Calculated properties

We ran PBE on Ag2InGaTe4 in Ama2 and found that its volume of the unit cell is 1077 Å³ and its number of formula units Z is 4.
We ran r2SCAN on fcc ruthenium metal and found that its unit cell volume is 54.42 Å³ and its number of atoms in the cell is 4.
When SrCa3Hg2Sn2 in P-4m2 is calculated with PBE, the volume of the unit cell is 237.3 Å³, the number of formula units Z is 1 and the volume per atom is 29.67 Å³.
We ran HSE06+D3 on zircon-type lutetium orthovanadate and found that its volume of the conventional unit cell (Z = 4) is 301.0 Å³.